Calculated properties

Crystal  Space group  Functional  Remark  Result
barium lead niobium oxide Ba₂PbNbO₆  Fm3̄m  r²SCAN  -  volume of the unit cell 626.0 Å³; number of formula units Z 4
ScBeAlC2  P3m1  r²SCAN  -  unit cell volume (5 atoms) 51.70 Å³
molybdenum cobalt rhodium germanide MoCoRh₅Ge  Pmmm  r²SCAN  -  volume of the conventional unit cell (8 atoms) 107.8 Å³
ScGeTe3  P-31m  rVV10  -  unit-cell volume 318.4 Å³; number of formula units Z 2; volume per atom 31.84 Å³
hcp iridium  P6₃/mmc  GGA-PBEsol  -  volume of the conventional unit cell (2 atoms) 28.29 Å³; volume per atom 14.15 Å³
silver chromium telluride AgCrTe₂  Cm  r²SCAN  not the ground state  unit cell volume (8 atoms) 209.7 Å³
radium indium tantalum oxide Ra₂InTaO₆  Fm3̄m  r²SCAN  -  unit cell volume (40 atoms) 592.0 Å³; volume per atom 14.80 Å³
C₂H₃AuClN  P2₁/m  rVV10  -  conventional cell volume (16 atoms) 223.1 Å³
Cd2Zn3O5  R3m  GGA-PBE  -  unit cell volume (hexagonal axes, 30 atoms) 423.9 Å³
Pb4Ga4GeS12  P-421c  optB88-vdW  -  unit cell volume 1011 Å³; number of atoms in the cell 42
V2W2O11  R-3m  rVV10  -  cell volume (hexagonal axes, 45 atoms) 642.8 Å³
magnesium cadmium iron oxide Mg₆CdFeO₈  P4/mmm  GGA-PBE  -  unit cell volume (Z = 1) 166.1 Å³
Au2O3  Fdd2  SevenNet-0 (machine-learned potential)  -  conventional cell volume (40 atoms) 568.2 Å³
titanium ruthenium silicide Ti₂RuSi₂  C2/m  GGA-PBEsol  -  unit cell volume (Z = 2) 144.6 Å³; volume per atom 14.46 Å³
intermetallic CaZn  Pm3̄m  r²SCAN+rVV10  -  volume of the conventional unit cell 48.04 Å³; number of atoms in the cell 2
RhNiPt2Al4  Imm2  GGA-PBEsol  -  unit cell volume 429.4 Å³; number of formula units Z 4
Ti₄C₃N  Pm3̄m  r²SCAN  -  volume of the conventional unit cell (8 atoms) 79.60 Å³
Rb2YMg3F12  R-3m  r²SCAN  -  volume of the unit cell (hexagonal axes, Z = 3) 872.1 Å³
intermetallic Ho₅Tl₃  P6₃/mcm  r²SCAN  -  cell volume 454.6 Å³; number of atoms in the cell 16
HoSI  Pmmn  r²SCAN+rVV10  -  volume of the conventional unit cell (6 atoms) 200.3 Å³
Ge₂PtSe₃S₃  Cm  rVV10  -  cell volume V (Z = 2) 392.4 Å³
GaO (gallium(II) oxide)  F4̄3m  SCAN  -  unit-cell volume 109.4 Å³; number of atoms in the cell 8
NaCrP2S6  Fdd2  r²SCAN  -  unit cell volume (80 atoms) 1894 Å³; volume per atom 23.68 Å³
magnesium zinc tin oxide Mg₃ZnSn₂O₈  P3̄m1  r²SCAN+rVV10  -  volume of the conventional unit cell 166.3 Å³; number of formula units Z 1